At the r2SCAN+U+rVV10 level, RbPbMn2Cl8 in P-3, no. 147 shows a mean Bader charge (Rb) of 0.90 e, a mean Bader charge (Pb) of 1.45 e, a mean Bader charge (Mn) of 1.43 e and a mean Bader charge (Cl) of -0.65 e.

According to DFT-r2SCAN, Hg2Ta2O7 pyrochlore has a mean Bader charge (Hg) of 1.15 e, a mean Bader charge (Ta) of 3.08 e and a mean Bader charge (O) of -1.21 e.

At the DFT-r2SCAN level, Sc5Pt4Au in P4/mmm shows a mean Bader charge (Sc) of 1.68 e, a mean Bader charge (Pt) of -1.72 e and a mean Bader charge (Au) of -1.51 e.

According to r2SCAN+rVV10, Cs2Sr2USe6 in C2/m, no. 12 has a mean Bader charge (Cs) of 0.80 e, a mean Bader charge (Sr) of 1.50 e, a mean Bader charge (U) of 2.03 e and a mean Bader charge (Se) of -1.10 e.